First-principles data

According to PBEsol, hexagonal TaP in P63/mmc has a volume of 16 Å³/atom. According to PET-OMat-S (machine-learned potential), cubic CdIn in Fd-3m has a volume of 26 Å³/atom. At the r2SCAN level, LiPt3BeZn in P4mm shows a volume of 13 Å³/atom. At the PBE level, orthorhombic AcIrB in Cmce shows a volume of 21 Å³/atom.